According to r²SCAN+rVV10, NbSeS [No. 160] (1 + 1 superlattice) has a density of states within about 0.4 eV of the Fermi level of 0.533 states/eV per atom.

At the SCAN level, FeCoNiPt [Pmm2] (1 + 1 superlattice) shows a density of states within about 0.4 eV of the Fermi level of 0.578 states/eV per atom, a spin polarisation near the Fermi level of -50.58 % and a largest spin moment on one atom of 3.220 μB.